DFT results

DFT (LDA) gives BaSe (space group P63/mmc) a shear modulus (Hill average) of 21.57 GPa, a Young's modulus (Hill average) of 55.29 GPa, an elastic constant C11 of 61.32 GPa, an elastic constant C12 of 32.16 GPa and an elastic constant C13 of 25.80 GPa. PET-OMAD-S (machine-learned potential) predicts that MgLaScIn (space group F-43m) has a shear modulus (Hill average) of 17.18 GPa, a Young's modulus (Hill average) of 46.29 GPa, an elastic constant C11 of 55.03 GPa, an elastic constant C12 of 48.13 GPa, an elastic constant C44 of 42.17 GPa and a Poisson's ratio (Hill average) of 0.347. DFT-PBEsol gives In4NP2Bi (space group Pmm2) a shear modulus (Hill average) of 17.51 GPa, a Young's modulus (Hill average) of 48.11 GPa, a Poisson's ratio (Hill average) of 0.373, a longitudinal speed of sound in a polycrystal of 3.756 km/s, a transverse speed of sound in a polycrystal of 1.688 km/s and an elastic Debye temperature of 193.5 K. PET-OMAD-S (machine-learned potential) predicts that VIr2Zn (space group P4/mmm) has a shear modulus (Hill average) of 93.10 GPa, a Young's modulus (Hill average) of 247.0 GPa, an elastic constant C11 of 377.7 GPa, an elastic constant C12 of 140.7 GPa, an elastic constant C13 of 206.9 GPa and an elastic constant C33 of 278.2 GPa. DFT-PBEsol gives Ba6ZrO8 (space group Fm-3m) a shear modulus (Hill average) of 42.15 GPa, a Young's modulus (Hill average) of 107.9 GPa, an elastic constant C11 of 141.3 GPa, an elastic constant C12 of 51.94 GPa and an elastic constant C44 of 40.53 GPa. MACE-MPA-0 (machine-learned potential) gives YSc2O3 (space group P-3m1) a shear modulus (Hill average) of 88.43 GPa, a Young's modulus (Hill average) of 227.5 GPa, an elastic constant C11 of 325.5 GPa, an elastic constant C12 of 125.0 GPa, an elastic constant C13 of 120.8 GPa and an elastic constant C33 of 233.9 GPa. PET-OMAD-S (machine-learned potential) predicts that MgSrCu2 (space group P63/mmc) has a shear modulus (Hill average) of 17.64 GPa, a Young's modulus (Hill average) of 45.89 GPa, an elastic constant C11 of 82.96 GPa, an elastic constant C12 of 43.22 GPa, an elastic constant C13 of 16.23 GPa and an elastic constant C33 of 50.26 GPa. SevenNet-l3i5 (machine-learned potential) gives Ta2WB4 (space group Immm) a shear modulus (Hill average) of 88.96 GPa, a Young's modulus (Hill average) of 242.4 GPa, a Poisson's ratio (Hill average) of 0.362, a longitudinal speed of sound in a polycrystal of 5.495 km/s, a transverse speed of sound in a polycrystal of 2.553 km/s and an elastic Debye temperature of 394.2 K. PET-OMAD-S (machine-learned potential) predicts that YGa3 (space group Pm-3m) has a shear modulus (Hill average) of 50.13 GPa, a Young's modulus (Hill average) of 123.4 GPa, an elastic constant C11 of 139.7 GPa, an elastic constant C12 of 44.76 GPa, an elastic constant C44 of 52.00 GPa and a Poisson's ratio (Hill average) of 0.231. PET-OMat-S (machine-learned potential) gives CdCo3O4 (space group Pm-3m) (remark: not the ground state) a shear modulus (Hill average) of 58.05 GPa, a Young's modulus (Hill average) of 154.4 GPa, a highest zone-centre vibration of the computed cell of 525.8 cm⁻¹, an energy of mixing from CdO and CoO in the Fm-3m structure of 112.2 meV/atom, a Poisson's ratio (Hill average) of 0.330 and a longitudinal speed of sound in a polycrystal of 5.867 km/s. DFT-r2SCAN gives Pd2TeSe6 (space group P-31m) a shear modulus (Hill average) of 20.94 GPa, a Young's modulus (Hill average) of 55.23 GPa, an elastic constant C11 of 117.0 GPa, an elastic constant C12 of 45.31 GPa, an elastic constant C13 of 43.62 GPa and an elastic constant C33 of 41.64 GPa. MEAM (force field) gives Pt4Cu3 (space group R3) a shear modulus (Hill average) of 47.48 GPa, a Young's modulus (Hill average) of 132.2 GPa, an elastic constant C11 of 283.3 GPa, an elastic constant C12 of 174.9 GPa, an elastic constant C13 of 157.3 GPa and an elastic constant C33 of 285.4 GPa.